Simulation summary

DFT-r2SCAN predicts that a (110)-oriented thortveitite-type dicalcium diarsenate surface (C2/m) has a surface energy of 0.66 J/m².
DFT-r2SCAN predicts that a (0001)-oriented Fe<sub>7</sub>Mn<sub>6</sub> surface (R-3m) has a surface energy of 2.11 J/m².
DFT-r2SCAN gives the (110) surface of MnBiO4 (I41/amd) (10.2 Å film) a surface energy of 0.52 J/m².
r2SCAN+rVV10 predicts that the (100) surface of HfTe2 (Fd-3m) has a surface energy of 0.55 J/m².
DFT-r2SCAN predicts that a (100)-oriented Cu<sub>2</sub>O<sub>4</sub>Zn surface (Fd-3m) (terminated by a half-occupied layer of Zn over 2 O) has a surface energy of 1.27 J/m².
DFT-r2SCAN gives a (10-1)-oriented Ba<sub>17</sub>Cr<sub>12</sub>RhS<sub>36</sub> surface (P1) (remark: may be polar) a surface energy of 0.59 J/m².
DFT-r2SCAN gives the (110) surface of SrMnSbF (P4/nmm) (ending in half a plane of MnF over SrSb) a surface energy of 1.00 J/m².
DFT-r2SCAN gives the (001) surface of Sc4Zr2Cu8Be12Zn3 (C2/m) a surface energy of 1.89 J/m².
DFT-r2SCAN gives a (210)-oriented ordered Mg<sub>0.75</sub>Zn<sub>0.25</sub>S surface (Pmn2<sub>1</sub>) a surface energy of 0.59 J/m².
DFT (LDA) predicts that the (100) surface of Ni2PtSi6 (Immm) (no spin) has a surface energy of 1.27 J/m².
r2SCAN+rVV10 predicts that the (11-22) surface of Zr5CuPb3 (P63/mcm) has a surface energy of 1.73 J/m².
rev-vdW-DF2 predicts that a (100)-oriented Ir<sub>2</sub>NbTiY surface (I-4m2) (4.3 Å film) (remark: doubtful: it includes the strain energy of another functional's geometry) has a surface energy of 2.01 J/m².
DFT-r2SCAN predicts that a (101)-oriented Ca<sub>2</sub>FeLiN<sub>2</sub> surface (P4<sub>2</sub>/mnm) has a surface energy of 1.00 J/m².
DFT-r2SCAN gives a (001)-oriented ordered CuAlTe<sub>1.5</sub>S<sub>0.5</sub> surface (C2) a surface energy of 0.43 J/m².
DFT-r2SCAN gives a (10-10)-oriented BiPt<sub>2</sub>Sn surface (P-6m2) a surface energy of 0.74 J/m².
DFT-r2SCAN gives a (01-18)-oriented ordered Zr<sub>0.75</sub>Ti<sub>0.25</sub>N surface (R-3m) a surface energy of 1.51 J/m².
In the lab, Fe2O3 (R-3c) shows a mean surface energy of 1.357 J/m². HSEsol predicts that a (11-20)-oriented α-iron sesquioxide surface (R-3c) (9.4 Å film) (remark: doubtful: it includes the strain energy of another functional's geometry) has a surface energy of 2.39 J/m².
DFT-r2SCAN predicts that a (011)-oriented HInO<sub>4</sub>Se surface (P-1) (terminated by SeO (out of SeO<sub>2</sub>) over O, O (out of SeO<sub>2</sub>) and InO) has a surface energy of 0.40 J/m².
DFT-r2SCAN predicts that a (100)-oriented BaBiCs surface (Pnma) has a surface energy of 0.29 J/m².
r2SCAN+rVV10 gives a (100)-oriented Hg<sub>2</sub>In<sub>4</sub>Rb surface (I4/mmm) (remark: perhaps lowered by a distortion) a surface energy of 0.38 J/m².
DFT-r2SCAN gives the (02-3) surface of Gd8CoAl7O24 (P-1) a surface energy of 1.59 J/m².
PET-OMat-S (machine-learned potential) gives a (110)-oriented AgScZn<sub>2</sub> surface (F-43m) (9.0 Å film) a surface energy of 1.04 J/m².
r2SCAN+rVV10 predicts that a (021)-oriented Na<sub>2</sub>PtSe<sub>2</sub> surface (Cmc2<sub>1</sub>) has a surface energy of 0.51 J/m².
DFT-r2SCAN gives a (101)-oriented kesterite-type Cu<sub>2</sub>SiTe<sub>4</sub>Zn surface a surface energy of 0.39 J/m².
CHGNet 0.3.0 (machine-learned potential) predicts that a (11-20)-oriented Al<sub>3</sub>Cu<sub>2</sub> surface (P-3m1) (4.1 Å film) has a surface energy of 0.76 J/m².
DFT-r2SCAN predicts that a (331)-oriented c-boron monoarsenide surface (remark: may be polar) has a surface energy of 1.90 J/m².
PET-MAD-S 1.6 (machine-learned potential) predicts that a (100)-oriented AgAuZr<sub>2</sub> surface (I4/mmm) (4.2 Å film) has a surface energy of 1.51 J/m².
PET-OMAD-S (machine-learned potential) gives a (100)-oriented Cu<sub>2</sub>MgY<sub>2</sub> surface (P4/mbm) (7.6 Å film) a surface energy of 1.20 J/m².
r2SCAN+rVV10 gives a (100)-oriented ordered MgSnAs<sub>1.5</sub>P<sub>0.5</sub> surface (C2) (terminated by a half-occupied layer of As over MgSn) a surface energy of 0.87 J/m².
DFT-r2SCAN predicts that a (102)-oriented As<sub>4</sub>Ga<sub>2</sub>GeZn surface (I-4) has a surface energy of 0.72 J/m².
DFT-r2SCAN predicts that a (001)-oriented Hf<sub>5</sub>In<sub>4</sub>Pt<sub>2</sub> surface (Pnma) has a surface energy of 1.57 J/m².
DFT-r2SCAN gives the (112) surface of WMn2B4 (Immm) a surface energy of 1.89 J/m².